Calculated properties

We ran r2SCAN shifted to the HSE06 gap on CaBi6O4(PO4)4 (space group P-1) and found that its threshold energy for direct absorption of 1 per micrometer is 5.01 eV, its computed excess of the optical onset over the energy gap is 0.07 eV, its threshold energy for direct absorption of 10 per micrometer is 5.24 eV, its direct contribution to the absorption coefficient at 589 nm is 0.00 per μm and its limiting efficiency of a 0.5-micrometre-thick solar cell based on the direct absorption spectrum is 0.0 %.

We ran r2SCAN shifted to the HSE06 gap on Li3Pm2YS6 (space group C2/m) (remark: 4f levels left out) and found that its threshold energy for direct absorption of 1 per micrometer is 3.65 eV, its computed excess of the optical onset over the energy gap is 0.91 eV, its threshold energy for direct absorption of 10 per micrometer is 3.72 eV, its direct contribution to the absorption coefficient at 589 nm is 0.00 per μm and its limiting efficiency of a 0.5-micrometre-thick solar cell based on the direct absorption spectrum is 0.6 %.

When Cs3Tl3SrBr8 (space group R-3m) is calculated with r2SCAN+rVV10 shifted to the HSE06 gap, the threshold energy for direct absorption of 1 per micrometer is 4.68 eV, the computed excess of the optical onset over the energy gap is 0.28 eV, the threshold energy for direct absorption of 10 per micrometer is 5.16 eV, the direct contribution to the absorption coefficient at 589 nm is 0.00 per μm and the limiting efficiency of a 0.5-micrometre-thick solar cell based on the direct absorption spectrum is 0.0 %.

We ran r2SCAN shifted to the HSE06 gap on K2HAsO4·6H2O (space group Cc) and found that its threshold energy for direct absorption of 1 per micrometer is 6.91 eV, its computed excess of the optical onset over the energy gap is 0.61 eV, its threshold energy for direct absorption of 10 per micrometer is 7.45 eV, its direct contribution to the absorption coefficient at 589 nm is 0.00 per μm and its limiting efficiency of a 0.5-micrometre-thick solar cell based on the direct absorption spectrum is 0.0 %.